Calculated properties

Task: estimate the EAM (force field) result for tetragonal TaTi (P4/mmm).
Answer: cell volume V (2 atoms) 35.01 Å³

Q: What does revTPSS give for tetragonal LaPtSr2 (P4/nmm)?
A: The volume of the conventional unit cell is 323.0 Å³, the number of formula units Z is 2 and the volume per atom is 40.38 Å³.

Task: estimate the PBE+U result for CrMoO4 (Cmmm).
Answer: unit-cell volume (Z = 2) 130.6 Å³

Task: estimate the r2SCAN result for orthorhombic HfO8TiZr2 (Cmm2).
Answer: volume of the unit cell 291.6 Å³, number of formula units Z 2 and volume per atom 12.15 Å³

Task: estimate the MACE-MPA-0 (machine-learned potential) result for orthorhombic CdMg3O4 (Imm2).
Answer: cell volume 200.0 Å³, number of formula units Z 2 and volume per atom 12.50 Å³

Task: estimate the PBE result for tetragonal Ge2O6TiZr (I4mm) (remark: doubtful).
Answer: volume of the unit cell 281.2 Å³, number of formula units Z 2 and volume per atom 14.06 Å³

Q: What does HSE06+D3 give for monoclinic Mo2SSe5W (Cm)?
A: The unit cell volume (Z = 2) is 356.8 Å³.

Task: estimate the SevenNet-0 (machine-learned potential) result for hexagonal MoN2Zr (P-6m2).
Answer: volume of the conventional unit cell (4 atoms) 52.39 Å³

Q: What does HSE06 give for tetragonal AlBCu2Se4 (I-4)?
A: The unit-cell volume is 310.5 Å³ and the number of formula units Z is 2.

Task: estimate the HSE06 result for tetragonal BeCdS2 (I-42d).
Answer: volume of the conventional unit cell (Z = 4) 303.7 Å³ and volume per atom 18.98 Å³

Task: estimate the MACE-MPA-0 (machine-learned potential) result for tetragonal O5Pb2Ru2 (P4/mmm).
Answer: volume of the conventional unit cell 125.4 Å³ and number of atoms in the cell 9

Q: What does MACE-MPA-0 (machine-learned potential) give for AuCu (R-3m)?
A: The conventional cell volume (hexagonal axes) is 92.33 Å³ and the number of atoms in the cell is 6.

Task: estimate the r2SCAN+rVV10 result for stannite copper cadmium tin sulfide (I-42m).
Answer: conventional cell volume 334.6 Å³ and number of formula units Z 2

Q: What does SevenNet-0+D3(BJ) (machine-learned potential) give for Li6CdCl8 (Fm-3m)?
A: The volume of the unit cell is 1063 Å³ and the number of formula units Z is 4.

Q: What does r2SCAN give for monoclinic Li9MoO32Tc7 (Cm)?
A: The cell volume V is 1286 Å³ and the number of formula units Z is 2.

Q: What does HSE06+D3 give for orthorhombic Cl2FLa (Cmcm)?
A: The conventional cell volume is 392.0 Å³ and the number of atoms in the cell is 16.

Q: What does r2SCAN+rVV10 give for rutile titanium dioxide (P42/mnm)?
A: The unit cell volume is 62.04 Å³ and the number of formula units Z is 2.

Q: What does r2SCAN give for tetragonal CInLa2Y (P4/mmm)?
A: The volume of the unit cell (5 atoms) is 137.1 Å³.

Task: estimate the r2SCAN result for Li2MgZrO4 (I-4m2).
Answer: unit cell volume (Z = 2) 158.6 Å³

Q: What does r2SCAN give for La2Mg15Al2 (R-3m)?
A: The unit cell volume (hexagonal axes, 57 atoms) is 1357 Å³.

Q: What does r2SCAN give for monoclinic CuSi2Zr2 (C2/m)?
A: The unit cell volume is 326.8 Å³, the number of formula units Z is 4 and the volume per atom is 16.34 Å³.

Q: What does PBEsol give for BaCo2Ga5 (Immm)?
A: The cell volume V is 289.8 Å³ and the number of formula units Z is 2.

Task: estimate the r2SCAN result for tetragonal CoMoNb2 (P4/mmm).
Answer: cell volume (Z = 1) 62.76 Å³

Task: estimate the Stillinger-Weber (force field) result for orthorhombic SSeTeZn3 (Imm2).
Answer: conventional cell volume 286.1 Å³ and number of formula units Z 2

Q: What does r2SCAN give for Sc8P3Te3Se (R-3m)?
A: The unit cell volume (hexagonal axes) is 1020 Å³ and the number of atoms in the cell is 45.

Task: estimate the r2SCAN result for MgZrF6 (P42/mcm).
Answer: unit-cell volume (16 atoms) 177.9 Å³

Task: estimate the PBE result for tetragonal NbO6Sr2Ti (I4/m).
Answer: cell volume V (20 atoms) 255.9 Å³ and volume per atom 12.79 Å³

Q: What does r2SCAN+U+rVV10 give for monoclinic Cl6Co2CsRb (C2/c)?
A: The volume of the unit cell is 1332 Å³ and the number of formula units Z is 4.

Q: What does r2SCAN+U+rVV10 give for monoclinic Br6RbTi2 (C2/m)?
A: The conventional cell volume (Z = 2) is 605.5 Å³.

Q: What does PBEsol give for Rb3Ti3O(PO4)3(P2O7) (Pca21)?
A: The unit cell volume is 1725 Å³ and the number of atoms in the cell is 124.

Task: estimate the PBEsol result for rhombohedral Nb3Ru4Zn (R-3m).
Answer: cell volume (hexagonal axes) 356.8 Å³, number of formula units Z 3 and volume per atom 14.86 Å³

Q: What does GAM give for Hf3TiO8 (I-42m)?
A: The volume of the unit cell is 270.1 Å³, the number of formula units Z is 2 and the volume per atom is 11.26 Å³.